Calculated properties

Sb [Pm-3m] | PBEsol | unit cell volume: 28.69 Å³ | number of atoms in the cell: 1 | volume per atom: 28.69 Å³
orthorhombic cobalt sesquioxide [Pbcn, orthorhombic] | r2SCAN+U | unit cell volume: 164.4 Å³ | number of formula units Z: 4 | volume per atom: 8.220 Å³
orthorhombic ordered Hf0.5Ti0.5Si [Cmmm, orthorhombic] | r2SCAN | unit cell volume (8 atoms): 127.6 Å³
trigonal Bi2Ca2Se5 [P-3m1, trigonal] | r2SCAN | unit cell volume: 257.3 Å³ | number of atoms in the cell: 9 | volume per atom: 28.59 Å³
hexagonal tin antimonide [P6/mmm, hexagonal] | PBEsol | unit cell volume (Z = 1): 54.79 Å³
triclinic As3AuSiSn2 [P1, triclinic] | r2SCAN+rVV10 | unit cell volume (70 atoms): 1617 Å³
monoclinic FeC2O4·2H2O [C2/c, monoclinic] | r2SCAN | unit cell volume: 504.4 Å³ | number of formula units Z: 4
zinc blende gallium bismide | PBE | unit cell volume: 271.3 Å³ | number of formula units Z: 4